DFT results

Calculations on YNi₂Zn₃ [#191] with GGA-PBEsol yield a volume of the unit cell (Z = 1) of 88.64 Å³.

With GGA-PBEsol, we obtain for Sr₂La₂Ag₂Se₅S [#12] a volume of the unit cell of 634.6 Å³ and a number of formula units Z of 2.

Calculations on Na2Tl2Se5S [Cm] with PET-MAD-S 1.6 (machine-learned potential) (remark: doubtful: it relaxed to a cell whose proportions differ from the given one's by over 8%) yield a volume of the unit cell of 579.5 Å³ and a number of atoms in the cell of 20.

Calculations on Zr₄ZnCdN [#2] with r²SCAN yield a volume of the unit cell (Z = 2) of 260.9 Å³ and a volume per atom of 18.63 Å³.

With DFT-LDA, we obtain for BaAgAs [#194] a volume of the unit cell of 155.1 Å³, a number of atoms in the cell of 6 and a volume per atom of 25.86 Å³.

With GGA-PBEsol, we obtain for W₂FeB₂ [#127] a volume of the unit cell (10 atoms) of 103.0 Å³.

Calculations on Ni₂CuAl₃ [#123] with r²SCAN yield a volume of the unit cell of 72.57 Å³ and a number of atoms in the cell of 6.

With rev-vdW-DF2, we obtain for cadmium metasilicate [#51] a volume of the unit cell of 129.3 Å³, a number of formula units Z of 2 and a volume per atom of 12.93 Å³.